With HSE06 hybrid DFT, we obtain for tetragonal SnAlTa4 in I422 a unit-cell volume of 218.0 Å³ and a number of formula units Z of 2.
With rVV10, we obtain for triclinic C8H9NS in P-1 a unit cell volume of 378.3 Å³ and a number of atoms in the cell of 38.
With r2SCAN meta-GGA, we obtain for rock-salt BaO in Fm-3m a volume of the unit cell (8 atoms) of 170.4 Å³.
Calculations on orthorhombic Pa2InBa2CsO9 in Amm2 with r2SCAN meta-GGA yield a unit cell volume (30 atoms) of 500.4 Å³.
Calculations on monoclinic FeInI3 in C2/m with rev-vdW-DF2 yield a unit cell volume of 759.8 Å³ and a number of atoms in the cell of 20.
With PET-OMat-S (machine-learned potential), we obtain for CrNbCN in R3m a unit cell volume (hexagonal axes, 12 atoms) of 121.6 Å³.
With r2SCAN+rVV10, we obtain for stannite-type CdCu2SiTe4 a volume of the unit cell of 441.0 Å³ and a number of atoms in the cell of 16.
With r2SCAN meta-GGA, we obtain for orthorhombic Li2Si2O5 in I222 a unit cell volume (Z = 4) of 395.6 Å³ and a volume per atom of 10.99 Å³.